DFT results

Compound & Space group & Theory & Result \\
\hline
YScHf$_2$As$_4$ & P2/m & DFT-r2SCAN & unit cell volume 167.8 Å³; number of formula units Z 1 \\
C5H3I2N & Fmm2 & rVV10 & unit-cell volume 693.6 Å³; number of formula units Z 4 \\
NiSe2O5 & C2/c & r²SCAN+U & unit-cell volume (32 atoms) 419.2 Å³ \\
TiTaRuAl & Pmmm & DFT-r2SCAN & unit cell volume (Z = 1) 61.83 Å³ \\